Q: What does GGA-PBE give for Ti2Ta2Si3Ge (Pm)?
A: The unit cell volume is 127.3 Å³ and the number of formula units Z is 1.

Task: estimate the PBE+U result for NaCoMo$_2$O$_8$ (P$\bar{1}$).
Answer: unit cell volume 369.6 Å³, number of atoms in the cell 24 and volume per atom 15.40 Å³